DFT results

* vanadium selenide (VSe₄) (space group P4/mcc, tetragonal): PBEsol+DMFT electronic heat capacity coefficient γ 5.020 mJ/(mol K²)
* W₅Mo intermetallic (space group P3̄m1, trigonal): PBEsol+DMFT electronic heat capacity coefficient γ 6.696 mJ/(mol K²)
* LaPdAl (space group Pbcm): r²SCAN energy above hull 38 meV/atom, cohesive energy 4.67 eV/atom, states at Fermi level 0.74 per eV per atom, unenhanced Sommerfeld coefficient 5.25 mJ/(mol K²), density 6.88 g/cm³
* InAlBAs3 (space group Cm): GGA-PBEsol lowest optical phonon at the zone centre (negative if imaginary) 61.21 cm⁻¹, mean linear thermal expansion coefficient at 300 K 4.886 10⁻⁶/K, mean Grüneisen parameter at 300 K 0.666, heat capacity at constant pressure at 300 K 130.02 J/(mol K), entropy at 298.15 K 170.76 J/(mol K)
* barium bismuth protactinium oxide (Ba₃Bi₂PaO₉) (space group P3̄m1, trigonal): r²SCAN energy above hull 56 meV/atom, cohesive energy 5.43 eV/atom, states at Fermi level 0.14 per eV per atom, unenhanced Sommerfeld coefficient 5.1 mJ/(mol K²), density 7.62 g/cm³, formation energy with spin-orbit coupling -2.536 eV/atom
* Ca₈Rh₂Au₃ intermetallic (space group Cmmm, orthorhombic): r²SCAN energy above hull 65 meV/atom, cohesive energy 3.43 eV/atom, states at Fermi level 0.36 per eV per atom, unenhanced Sommerfeld coefficient 11.2 mJ/(mol K²), density 5.34 g/cm³, formation energy with spin-orbit coupling -0.531 eV/atom
* La₂Pd₂PBiO₂ (space group P4mm, tetragonal): PBEsol+DMFT electronic heat capacity coefficient γ 8.664 mJ/(mol K²)
* Ca3SiO5 (space group P63mc): r²SCAN isochoric heat capacity (50 K) 19.8 J/(mol K), isochoric heat capacity (100 K) 67.5 J/(mol K), isochoric heat capacity (200 K) 134.1 J/(mol K), isochoric heat capacity (298 K) 167.4 J/(mol K), isochoric heat capacity (600 K) 205.2 J/(mol K), isochoric heat capacity (1000 K) 216.9 J/(mol K) [observed: Ca3SiO5 (phase not stated): heat capacity = 41.002 cal/(mol K) (298 K)]
* Hf3Ni2Zn9 (space group Immm): r²SCAN energy above hull 27 meV/atom, cohesive energy 3.24 eV/atom, states at Fermi level 0.40 per eV per atom, unenhanced Sommerfeld coefficient 13.2 mJ/(mol K²), density 9.87 g/cm³, formation energy with spin-orbit coupling -0.261 eV/atom
* potassium telluride (K₂Te₅) (space group C2/m, monoclinic): GGA-PBEsol lowest optical phonon at the zone centre (negative if imaginary) 41.90 cm⁻¹, mean linear thermal expansion coefficient at 300 K 25.71 10⁻⁶/K, mean Grüneisen parameter at 300 K 1.341, heat capacity at constant pressure at 300 K 177.31 J/(mol K), entropy at 298.15 K 354.13 J/(mol K)
* titanium arsenide (TiAs) (space group P6̄m2, hexagonal): PBEsol+DMFT electronic heat capacity coefficient γ 11.794 mJ/(mol K²)
* Mg₃ZrNi₈ intermetallic (space group R3m, rhombohedral): r²SCAN energy above hull 4 meV/atom, cohesive energy 4.27 eV/atom, states at Fermi level 0.73 per eV per atom, unenhanced Sommerfeld coefficient 20.6 mJ/(mol K²), density 6.76 g/cm³